Compound & Space group & Method & Remark & Result \\
\hline
CdAl$_{2}$Se$_{2}$Te$_{2}$ & #5 & DFT-PBEsol & - & conventional cell volume 399.8 Å³; number of formula units Z 2 \\
Mn$_{3}$B$_{10}$ & #10 & DFT-r2SCAN & - & volume of the conventional unit cell (52 atoms) 382.2 Å³ \\
ThFeCo$_{4}$ & #187 & DFT-r2SCAN & - & conventional cell volume (6 atoms) 86.64 Å³; volume per atom 14.44 Å³ \\
Li$_{2}$SnN$_{2}$ & #164 & DFT-r2SCAN & - & volume of the unit cell (Z = 1) 49.95 Å³ \\
Sn$_{4}$Ge$_{9}$Si$_{3}$ & #156 & DFT-r2SCAN & - & volume of the unit cell 403.3 Å³; number of atoms in the cell 16; volume per atom 25.20 Å³ \\
Rb$_{2}$Ni$_{3}$S$_{4}$ & #69 & PET-OMat-S+D3(BJ) (machine-learned potential) & - & cell volume 765.4 Å³; number of formula units Z 4 \\
KThPt4 & P6/mmm & DFT-r2SCAN & - & unit cell volume (6 atoms) 147.1 Å³ \\
BaFe$_{4}$O$_{7}$ & #176 & r2SCAN+rVV10 & not the ground state & volume of the conventional unit cell 320.3 Å³; number of formula units Z 2; volume per atom 13.35 Å³ \\
Cs2SrCdBr6 & Fm-3m & DFT-PBEsol & - & volume of the conventional unit cell (40 atoms) 1469 Å³ \\
VNbC2 & C2/m & DFT-PBE & - & unit cell volume (24 atoms) 246.3 Å³; volume per atom 10.26 Å³ \\
Fe$_{4}$Co$_{3}$ & #139 & MEAM (force field) & - & cell volume 163.3 Å³; number of formula units Z 2 \\
ErAgTe2 & P-421m & DFT-r2SCAN & - & volume of the conventional unit cell 235.8 Å³; number of atoms in the cell 8; volume per atom 29.47 Å³ \\
Li$_{5}$MgSn$_{2}$ & #122 & DFT-r2SCAN & - & volume of the conventional unit cell (32 atoms) 593.9 Å³; volume per atom 18.56 Å³ \\
Ca$_{6}$MnN$_{5}$ & #193 & DFT-r2SCAN & - & cell volume V 407.3 Å³; number of atoms in the cell 24 \\
Cs$_{2}$ZnSnTeSe$_{3}$ & #8 & MACE-MPA-0 (machine-learned potential) & - & unit cell volume (Z = 2) 586.3 Å³; volume per atom 36.64 Å³ \\
AgIn & R-3m & DFT-PBEsol & - & volume of the conventional unit cell (hexagonal axes, Z = 3) 120.2 Å³ \\
Ag$_{4}$Ir$_{3}$W(SO$_{4}$)$_{8}$ & #2 & r2SCANh & - & unit cell volume (Z = 1) 611.0 Å³ \\
Cd3HgSe4 & R3m & Stillinger-Weber (force field) & - & volume of the unit cell (hexagonal axes, 24 atoms) 667.1 Å³ \\
SrTlAlSe$_{4}$ & #125 & DFT-HSE06 & - & unit cell volume 414.7 Å³; number of formula units Z 2 \\
Cd$_{3}$Hg$_{5}$S$_{6}$Se$_{2}$ & #156 & DFT-r2SCAN & - & volume of the unit cell 426.3 Å³; number of atoms in the cell 16; volume per atom 26.64 Å³ \\
Pd$_{7}$Cd & #225 & GFN1-xTB (tight binding) & - & unit cell volume (32 atoms) 509.6 Å³; volume per atom 15.92 Å³ \\
C10H10O6 & P-1 & r2SCAN+rVV10 & - & unit cell volume (26 atoms) 223.6 Å³ \\
HgIn2O4 & Fd-3m & MACE-MPA-0 (machine-learned potential) & - & cell volume (Z = 8) 835.9 Å³; volume per atom 14.93 Å³ \\
CaZnIn$_{2}$ & #63 & DFT-r2SCAN & - & unit-cell volume (Z = 4) 377.8 Å³ \\
Co2ZnAl3 & P4/mmm & DFT-r2SCAN & - & volume of the conventional unit cell (Z = 1) 75.06 Å³; volume per atom 12.51 Å³ \\
BSb & #139 & PET-OMat-S (machine-learned potential) & - & volume of the unit cell (4 atoms) 62.43 Å³ \\
LaFeSn$_{2}$ & #63 & MACE-MPA-0 (machine-learned potential) & - & conventional cell volume (Z = 4) 394.2 Å³; volume per atom 24.64 Å³ \\
ZrTiO$_{4}$ & #12 & SevenNet-l3i5 (machine-learned potential) & - & conventional cell volume 325.3 Å³; number of atoms in the cell 24; volume per atom 13.56 Å³ \\
SnMgO$_{2}$ & #74 & DFT (LDA) & - & conventional cell volume 255.4 Å³; number of formula units Z 4; volume per atom 15.96 Å³ \\
HCrO$_{2}$ & #87 & MACE-MPA-0 (machine-learned potential) & - & unit-cell volume 331.4 Å³; number of atoms in the cell 32 \\
WSi$_{2}$ & #69 & DFT-PBEsol & - & volume of the conventional unit cell 160.6 Å³; number of formula units Z 4 \\
GeP & #216 & r2SCAN+rVV10 & - & cell volume V 176.2 Å³; number of atoms in the cell 8 \\